First-principles data

Calculations on AlPdCaGe₂ (space group I4̄m2, no. 119) with r2SCAN meta-GGA yield an ε2 at 0.5 eV excluding the intraband (Drude) term of 9.9, an ε2 at 0.75 eV excluding the intraband (Drude) term of 10, an ε2 at 1 eV excluding the intraband (Drude) term of 13, an ε2 at 1.25 eV excluding the intraband (Drude) term of 15, an ε2 at 1.5 eV excluding the intraband (Drude) term of 18 and an ε2 at 2 eV excluding the intraband (Drude) term of 17. Calculations on La4Zn2N (space group C2/m) with r2SCAN meta-GGA yield an ε2 at 3 eV excluding the intraband (Drude) term of 6.4 and an ε2 at 5 eV excluding the intraband (Drude) term of 6.3. Calculations on AgPd₂Mn (space group P4/mmm, no. 123) with r2SCAN meta-GGA yield an ε2 at 3 eV excluding the intraband (Drude) term of 12 and an ε2 at 5 eV excluding the intraband (Drude) term of 4.9. With r2SCAN meta-GGA, we obtain for VCo (space group Pm-3m) an ε2 at 3 eV excluding the intraband (Drude) term of 35 and an ε2 at 5 eV excluding the intraband (Drude) term of 8.7. With r2SCAN meta-GGA, we obtain for AuBaGe₃ (space group I4mm, no. 107) an ε2 at 3 eV excluding the intraband (Drude) term of 16 and an ε2 at 5 eV excluding the intraband (Drude) term of 6.9. Calculations on Pt₉Sc₂Ge (space group P4/mmm, no. 123) with r2SCAN meta-GGA yield an ε2 at 0.5 eV excluding the intraband (Drude) term of 32, an ε2 at 0.75 eV excluding the intraband (Drude) term of 33, an ε2 at 1 eV excluding the intraband (Drude) term of 31, an ε2 at 1.25 eV excluding the intraband (Drude) term of 30, an ε2 at 1.5 eV excluding the intraband (Drude) term of 27 and an ε2 at 2 eV excluding the intraband (Drude) term of 29. With r2SCAN meta-GGA, we obtain for MgHf3Ir4 (space group R-3m) an ε2 at 3 eV excluding the intraband (Drude) term of 12 and an ε2 at 5 eV excluding the intraband (Drude) term of 16. Calculations on Ga₇NiSr₂ (space group P4̄m2, no. 115) with r2SCAN meta-GGA yield an ε2 at 3 eV excluding the intraband (Drude) term of 15 and an ε2 at 5 eV excluding the intraband (Drude) term of 6.7.